DFT results

Cr2SeS2 [P-1] was studied in r2SCAN, where its volume of the conventional unit cell (Z = 2) equals 181.8 Å³.
alpha-lithium oxide was studied in LDA, where its volume of the conventional unit cell (Z = 4) equals 91.05 Å³ and its volume per atom equals 7.588 Å³.
Within r2SCAN+rVV10, cubic Bi1 Ca1 Se3 Y3 [Pm-3m] is found to have a volume of the conventional unit cell of 209.7 Å³ and a number of formula units Z of 1.
pre-perovskite PTO was studied in optB88-vdW, where its volume of the conventional unit cell equals 602.6 Å³ and its number of atoms in the cell equals 40.
Within r2SCAN+rVV10, triclinic Be2 F6 K1 Li1 [P-1] is found to have a volume of the conventional unit cell of 696.0 Å³ and a number of formula units Z of 4.
Within LAK, orthorhombic Hf2 Mg1 O5 [Cmcm] is found to have a volume of the conventional unit cell of 425.0 Å³ and a number of atoms in the cell of 32.
tetragonal Ba2 O9 Ta3 Ti2 [P4/mmm] was studied in r2SCAN, where its volume of the conventional unit cell equals 206.7 Å³ and its number of formula units Z equals 1.
Within r2SCAN, cubic O6 Sc1 Y3 [Ia-3] is found to have a volume of the conventional unit cell of 1132 Å³ and a number of atoms in the cell of 80.
Within PBEsol+D3(BJ), orthorhombic Au1 Li1 [Pmma] (remark: doubtful) is found to have a volume of the conventional unit cell of 54.20 Å³ and a number of atoms in the cell of 4.
Within HSE06, hexagonal F1 H1 La2 S2 [P-6m2] is found to have a volume of the conventional unit cell of 112.6 Å³, a number of atoms in the cell of 6 and a volume per atom of 18.77 Å³.
Within PBEsol, trigonal N3 Ru1 Ta2 [P3] is found to have a volume of the conventional unit cell of 132.6 Å³ and a number of formula units Z of 2.
Within r2SCAN, CoSn2 [I4/mcm] is found to have a volume of the conventional unit cell of 216.6 Å³ and a number of formula units Z of 4.
monoclinic Hg1 Pb4 Te5 [C2/m] was studied in r2SCAN, where its volume of the conventional unit cell (Z = 2) equals 674.0 Å³.
hexagonal cesium magnesium chloride was studied in PET-OMat-S (machine-learned potential), where its volume of the conventional unit cell (10 atoms) equals 301.5 Å³ and its volume per atom equals 30.15 Å³.
Within MACE-MPA-0 (machine-learned potential), YZrCo2 [P4/mmm] is found to have a volume of the conventional unit cell of 70.29 Å³ and a number of formula units Z of 1.
triclinic Fe11 O32 P8 Ti1 [P-1] was studied in r2SCAN+U, where its volume of the conventional unit cell equals 610.0 Å³ and its number of atoms in the cell equals 52.